Computed values

At the MACE-MPA-0 (machine-learned potential) level, YAgSSe in No. 35 shows a unit cell volume of 374.5 Å³ and a number of atoms in the cell of 16. According to r2SCAN+U, VReCl6 in No. 31 has a unit cell volume (Z = 2) of 417.9 Å³. According to r2SCAN+rVV10, PtSnI8 in No. 5 has a unit cell volume (20 atoms) of 750.6 Å³. According to GGA-PBEsol, Ca2VO4 in No. 139 has a unit cell volume of 163.2 Å³ and a number of formula units Z of 2. According to GGA-PBEsol, Sc5GeSeS4 in No. 12 has a unit cell volume of 428.8 Å³ and a number of atoms in the cell of 22. According to HSE06+D3, alpha-lanthanum sulfide has a unit cell volume (20 atoms) of 477.4 Å³. According to GGA-PBEsol, BaSn3O6 in No. 160 has a unit cell volume (hexagonal axes) of 425.6 Å³ and a number of atoms in the cell of 30. At the r2SCANh level, sulvanite copper niobium selenide shows a unit cell volume (Z = 1) of 182.6 Å³ and a volume per atom of 22.83 Å³.